Simulation summary

film of Ta₃Au on Si(001) / r2SCAN with HSE06 band edges (remark: this method failed its lab check) / n-type barrier height 0.27 eV / p-type barrier height 0.85 eV
Re(0001) on MgF2(110) (rutile structure) / r2SCAN+rVV10 with HSE06 band edges / n-type barrier height 3.08 eV
Nb(110) on Y₃Al₅O₁₂(110) / r2SCAN+rVV10 with HSE06 band edges (remark: this method failed a lab check: a barrier's change between two metals on one substrate) / n-type barrier height 1.78 eV / p-type barrier height 4.47 eV
film of ZrSi on Si(110), with Ag segregation / r2SCAN with HSE06 band edges (remark: this method failed its lab check) / n-type barrier height 0.40 eV / p-type barrier height 0.72 eV
film of ErH₂ on AlN(0001) / r2SCAN with HSE06 band edges (remark: this method failed its lab check; 4f levels left out) / n-type barrier height 1.11 eV / p-type barrier height 4.50 eV
MoS₂ monolayer supported on TiN(110) / r2SCAN+rVV10 with HSE06 band edges (remark: this method failed a lab check: a barrier's change between two contacts, against spectra) / n-type barrier height 0.335 eV / p-type barrier height 1.742 eV
amorphous Lu₀.₉Si₀.₁O₁.₅₅/4H-SiC stack / r2SCAN with hybrid band edges (remark: a learned potential made the glass; this method failed a lab check: barrier for electrons) / CBO (Lu₀.₉Si₀.₁O₁.₅₅ − 4H-SiC) 0.526 eV
amorphous Ti₀.₈Zr₀.₂O₂/GaN stack / r2SCAN with hybrid band edges (remark: a learned potential made the glass; this method failed a lab check: barrier for electrons) / CBO (Ti₀.₈Zr₀.₂O₂ − GaN) 0.762 eV
film of WSi₂ on Si(111), with In segregation / r2SCAN with HSE06 band edges (remark: this method failed its lab check) / n-type barrier height 0.57 eV / p-type barrier height 0.55 eV
film of Ti₃Cu₄ on 3C-SiC(110) / r2SCAN with HSE06 band edges (remark: this method failed its lab check) / n-type barrier height 0.24 eV / p-type barrier height 1.99 eV
TiSi(001) on FeP₂(010) / r2SCAN+rVV10 with HSE06 band edges (remark: this method failed a lab check: a barrier's change between two metals on one substrate) / n-type barrier height 0.321 eV / p-type barrier height 1.29 eV
MoSSe monolayer (Se side down) supported on Ti₃C₂Cl₂ / r2SCAN+rVV10 with HSE06 band edges (remark: this method failed a lab check: a barrier's change between two contacts, against spectra) / n-type barrier height 0.999 eV / p-type barrier height 0.948 eV